Calculated properties

crystal  space group  method  remark  result
tetragonal BaMg2Sn2O7 (barium magnesium tin oxide)  I4/mmm  r2SCAN meta-GGA  -  cell volume V (24 atoms) 295.9 Å³
orthorhombic Y6SnS4 (yttrium tin sulfide)  Cmcm  r2SCAN meta-GGA  -  unit-cell volume (44 atoms) 1036 Å³
triclinic Zn3AlCrN4 (zinc aluminum chromium nitride)  P1  r2SCAN meta-GGA  -  cell volume (Z = 8) 840.2 Å³
tetragonal TlKH2F4  I422  DFT-LDA  -  volume of the conventional unit cell 211.0 Å³; number of atoms in the cell 16
rhombohedral SrZrAs2 (strontium zirconium arsenide)  R-3m  DFT (PBEsol)  -  unit cell volume (hexagonal axes, Z = 3) 288.9 Å³
monoclinic barium tetrafluoroborate  C2/m  r2SCAN meta-GGA  -  volume of the conventional unit cell (22 atoms) 277.9 Å³
monoclinic C8H8N2O2  C2/c  HSE06+D3(BJ)  -  unit cell volume (Z = 4) 744.2 Å³; volume per atom 9.303 Å³
orthorhombic WSnS4 (tungsten tin sulfide)  Cmmm  DFT (PBE)  -  volume of the unit cell (12 atoms) 265.3 Å³
triclinic TaNb3P8 (tantalum niobium phosphide)  P1  PET-OMAD-S+D3(BJ) (machine-learned potential)  -  conventional cell volume (12 atoms) 180.7 Å³
tetragonal Ag2MnSnSe4 (silver manganese tin selenide)  I-42m  DFT (PBE)  -  volume of the conventional unit cell (16 atoms) 440.6 Å³; volume per atom 27.54 Å³
trigonal Zr3TiSSe7  P3m1  DFT-LDA  -  volume of the unit cell 268.9 Å³; number of formula units Z 1
rhombohedral BiNaSTe  R3m  r2SCAN meta-GGA  -  cell volume V (hexagonal axes) 339.1 Å³; number of formula units Z 3
orthorhombic V2MoTi intermetallic  Immm  HSE03  -  volume of the conventional unit cell (Z = 2) 115.5 Å³
cubic TaZnLaSrO6  F-43m  MACE-MPA-0+D3(BJ) (machine-learned potential)  -  unit cell volume (40 atoms) 515.8 Å³
Rh5Pt  P-62m  HSE12s  -  unit cell volume 82.70 Å³; number of atoms in the cell 6
Pd3BiP  Imma  r2SCAN meta-GGA  -  volume of the conventional unit cell 373.2 Å³; number of atoms in the cell 20
AcRh3Ga2  P6/mmm  r2SCAN+rVV10  -  volume of the unit cell 106.7 Å³; number of atoms in the cell 6
tetragonal LaPdGa2Si (lanthanum palladium gallium silicide)  I4mm  DFT (PBEsol)  -  unit cell volume (Z = 2) 189.5 Å³
trigonal KNaCu2Se2 (potassium sodium copper selenide)  P-3m1  DFT (PBEsol)  -  volume of the conventional unit cell (6 atoms) 129.6 Å³
Ta3Sb4  C2/m  r2SCAN+rVV10  -  cell volume V 2749 Å³; number of atoms in the cell 126
tetragonal In4GaN5 (indium gallium nitride)  I-4  SOGGA11  -  conventional cell volume 295.2 Å³; number of formula units Z 2; volume per atom 14.76 Å³
hexagonal WPb2 intermetallic  P6_222  DFT (PBEsol)  -  unit cell volume 194.0 Å³; number of formula units Z 3
orthorhombic distrontium silicide  Pnma  DFT (PBE)  -  unit-cell volume 402.3 Å³; number of atoms in the cell 12
monoclinic MgCd2S3 (magnesium cadmium sulfide)  Cm  DFT (PBEsol)  doubtful: it relaxed to a cell whose proportions differ from the given one's by over 8%  unit cell volume (Z = 2) 287.9 Å³; volume per atom 23.99 Å³